1. CdI2-type HfS2: PET-OMAD-S+D3(BJ) (machine-learned potential) unit cell volume 60.76 Å³, number of atoms in the cell 3
2. tetragonal uranium iron silicide UFe2Si2 [I4/mmm]: DFT (PBEsol) conventional cell volume 139.5 Å³, number of atoms in the cell 10
3. tetragonal cesium aluminum hydride Cs2AlH5 [P4/mmm]: B3LYP unit cell volume 167.0 Å³, number of formula units Z 1, volume per atom 20.88 Å³
4. Co2MnGe [Fm-3m]: r2SCAN meta-GGA conventional cell volume (Z = 4) 183.8 Å³
5. trigonal calcium magnesium oxide Ca2MgO3 [P-3m1]: r2SCAN meta-GGA conventional cell volume (Z = 1) 73.20 Å³
6. tetragonal hafnium oxide HfO2 [P42/nmc]: r2SCAN meta-GGA cell volume V (Z = 2) 65.61 Å³
7. hexagonal Ta-Pt-Al compound Ta2PtAl3 [P63/mmc]: r2SCAN meta-GGA volume of the unit cell (12 atoms) 184.7 Å³
8. hexagonal Sc-Co compound Sc3Co [P63/mmc]: PET-OMat-S (machine-learned potential) unit cell volume 155.0 Å³, number of formula units Z 2
9. La2AsTe [R3m]: SCAN+rVV10 conventional cell volume (hexagonal axes, Z = 3) 381.8 Å³
10. rhombohedral Pd-Cu compound Pd3Cu2 [R-3m]: DFT (PBEsol) cell volume V (hexagonal axes, Z = 3) 201.1 Å³
11. orthorhombic LaGaOS2 [Pca21]: r2SCAN meta-GGA conventional cell volume (Z = 4) 403.8 Å³
12. cubic barium plutonium oxide BaPuO3 [Pm-3m]: r2SCAN meta-GGA cell volume V (5 atoms) 84.80 Å³, volume per atom 16.96 Å³
13. AlB2-type TaB2 [P6/mmm]: r2SCAN meta-GGA volume of the conventional unit cell (Z = 1) 27.34 Å³
14. orthorhombic Ir-Co-Ni compound IrCo5Ni [Cmmm]: MACE-MPA-0 (machine-learned potential) cell volume V 322.6 Å³, number of atoms in the cell 28
15. tetragonal Li-Mo-Os-Al compound Li2MoOsAl4 [P4/mmm]: r2SCAN meta-GGA unit cell volume (8 atoms) 112.5 Å³
16. hexagonal beryllium lead nitride BePbN2 [P-6m2]: PBE+D3(BJ) unit-cell volume (4 atoms) 57.75 Å³, volume per atom 14.44 Å³
17. rhombohedral barium lanthanum arsenide Ba3LaAs3 [R3c]: r²SCAN+rVV10 unit cell volume (hexagonal axes) 1386 Å³, number of atoms in the cell 42, volume per atom 33.01 Å³
18. triclinic As6O5Cl8 [P1]: r²SCAN+D4 unit cell volume 448.8 Å³, number of formula units Z 1
19. cubic indium nitride InN [F-43m]: DFT (PBEsol) volume of the conventional unit cell 124.1 Å³, number of atoms in the cell 8
20. HfZrTiNi2Pd2As4 [Pm]: r2SCAN meta-GGA unit cell volume (11 atoms) 182.9 Å³
21. trigonal Al6P4AsSb [P3m1]: PET-OMAD-S (machine-learned potential) unit cell volume 265.2 Å³, number of formula units Z 1
22. orthorhombic gallium aluminum arsenide Ga2AlAs3 [C222]: DFT (PBEsol) unit cell volume (Z = 4) 545.4 Å³, volume per atom 22.73 Å³
23. tetragonal Hf-Zr-Ni-Ru compound Hf2Zr4Ni3Ru3 [I4/mmm]: HSE06 hybrid DFT unit cell volume (24 atoms) 401.4 Å³
24. SrCuBSe3 [P63/m]: HSE06 hybrid DFT cell volume 322.6 Å³, number of formula units Z 2
25. tetragonal Ta-Ni-Rh-Cu compound TaNiRhCu [I-4m2]: r2SCAN meta-GGA cell volume (8 atoms) 106.0 Å³
26. orthorhombic Ca-Zn-Al-Sn compound Ca2Zn4AlSn3 [C222]: r2SCAN meta-GGA unit cell volume (20 atoms) 439.2 Å³
27. SnTaS2Se2 [P3m1]: PBE+D3(BJ) conventional cell volume 128.4 Å³, number of atoms in the cell 6
28. orthorhombic Li4ZnCdGe2S8 [Amm2]: PET-MAD-S 1.6 (machine-learned potential) volume of the unit cell 654.4 Å³, number of atoms in the cell 32
29. tetragonal cadmium lead selenide CdPb4Se5 [I4/mmm]: DFT-LDA volume of the unit cell (Z = 2) 540.2 Å³
30. monoclinic lanthanum gallium aluminum oxide La2GaAlO6 [C2/m]: r2SCAN meta-GGA cell volume 226.8 Å³, number of formula units Z 2
31. tetragonal SiGe5C2 [P-42m]: DFT (PBE) volume of the unit cell 137.8 Å³, number of formula units Z 1
32. MgCdY6Si4 [P4/mmm]: r2SCAN meta-GGA unit cell volume 281.1 Å³, number of atoms in the cell 12, volume per atom 23.43 Å³